crystal	space group	case	theory	remark	result
MgO	Fm-3m	B incorporated on the Mg sublattice next to B incorporated on the Mg sublattice	hybrid DFT (HSE06)	-	net spin moment (charge +2) 0 μB; net spin moment (charge 0) 0 μB; net spin moment (charge -1) 1 μB
fluorite CaF2	-	H interstitial next to the F self-interstitial	hybrid DFT (HSE06)	-	net spin moment (charge +1) 1 μB; net spin moment (charge 0) 0 μB; net spin moment (charge -2) 0 μB
diamond cubic Si	Fd-3m	Cu interstitial next to substitutional B	hybrid DFT (HSE06)	-	net spin moment (charge 0) 0 μB
rutile SnO2	-	H interstitial next to an O vacancy	hybrid DFT (HSE06)	-	net spin moment (charge +3) 0 μB
ZB GaAs	-	Li interstitial next to N incorporated on the As sublattice	hybrid DFT (HSE06)	-	net spin moment (charge +1) 0 μB
3C-GaP	-	Te incorporated on the P sublattice next to Mg incorporated on the Ga sublattice	hybrid DFT (HSE06)	-	net spin moment (charge 0) 0 μB
zinc-blende CdTe	F-43m	In on Cd's site next to P on Te's site	hybrid DFT (HSE06)	-	net spin moment (charge 0) 0 μB
monoclinic ZrO2	P21/c	Ca on Zr's site next to Ti on Zr's site	hybrid DFT (HSE06)	the host may rearrange around Ca_Zr–Ti_Zr(+1); a lower state of Ca_Zr–Ti_Zr(+1) may be missing	net spin moment (charge +1) 1 μB
HfSiO4	I4_1/amd	Ti incorporated on the Hf sublattice next to B incorporated on the Si sublattice	hybrid DFT (HSE06)	the host may rearrange around B_Si–Ti_Hf(+2)	net spin moment (charge +2) 3 μB
zinc-blende SiGe	F-43m	As on Si's site next to Ga on Si's site, an ordered alloy	hybrid DFT (HSE06)	As_Si–Ga_Si(0) can rearrange into a lower defect	net spin moment (charge 0) 0 μB
anatase TiO2	I4_1/amd	Nb incorporated on the Ti sublattice	hybrid DFT (HSE06)	-	net spin moment (charge +1) 0 μB
3C-SiC	F-43m	Be incorporated on the Si sublattice	hybrid DFT (HSE06)	-	net spin moment (charge -1) 1 μB; net spin moment (charge -2) 0 μB